spinel Mn2MgO4 (I41/amd) / r²SCAN+U / volume of the unit cell 306.0 Å³ / number of atoms in the cell 28 / volume per atom 10.93 Å³
zinc-blende GaAs (F-43m) / HSEsol / cell volume V 178.3 Å³ / number of formula units Z 4
tetragonal Ti (I4/mmm) / CHGNet 0.3.0 (machine-learned potential) / unit-cell volume 34.91 Å³ / number of atoms in the cell 2
NiRu (P4/mmm) / TM / unit-cell volume 24.08 Å³ / number of atoms in the cell 2
monoclinic In3Sc2YTeS5 (Cm) / MACE-MPA-0 (machine-learned potential) / unit-cell volume 645.0 Å³ / number of formula units Z 2 / volume per atom 26.88 Å³
orthorhombic BiAgS (Pnma) / r²SCAN+rVV10 / unit-cell volume 331.7 Å³ / number of formula units Z 4
hexagonal K6AsBi (P-6m2) / DFT (PBEsol) / volume of the conventional unit cell (Z = 1) 319.3 Å³
tetragonal Co2SrP2 (I4/mmm) / CHGNet 0.3.0 (machine-learned potential) / unit cell volume (10 atoms) 165.2 Å³ / volume per atom 16.52 Å³
orthorhombic InBiBa2Se5 (Cmc21) / vdW-DF2 / cell volume V (36 atoms) 1225 Å³
cubic Ir3Si (Pm-3m) / SevenNet-l3i5 (machine-learned potential) / conventional cell volume 56.07 Å³ / number of formula units Z 1
RuSi2 (Fm-3m) / rSCAN / volume of the unit cell (12 atoms) 179.8 Å³
trigonal CuPtPd (P-3m1) / r2SCAN meta-GGA / unit cell volume (Z = 2) 84.24 Å³ / volume per atom 14.04 Å³
orthorhombic WVB2 (Amm2) / PET-OMAD-S (machine-learned potential) / cell volume 76.55 Å³ / number of atoms in the cell 8
tetragonal SnTiPb2O6 (P4/mmm) / DFT (PBE) / conventional cell volume (10 atoms) 132.5 Å³
rock-salt LaSe (Fm-3m) / MS2 / volume of the conventional unit cell 223.0 Å³ / number of formula units Z 4
K2TeCl3Br3 (R3m) / DFT (PBEsol) / volume of the unit cell (hexagonal axes, Z = 3) 832.5 Å³ / volume per atom 30.83 Å³